First-principles data

SCAN gives rhodochrosite (manganous carbonate) a net magnetic moment of 0.00 μB per formula unit.
r2SCAN+U gives Ag2CuF5 [Pbam] a net magnetic moment of 2.0 μB per formula unit.
GAM gives Fe<sub>6</sub>Cr<sub>2</sub>MoMn<sub>3</sub> [Immm, No. 71] (remark: doubtful; another spin order may be lower) a net magnetic moment of 16.77 μB per formula unit.
r2SCAN predicts that CaCd<sub>2</sub>As<sub>2</sub> [P-3m1, No. 164] has a net magnetic moment of 0.00 μB per formula unit.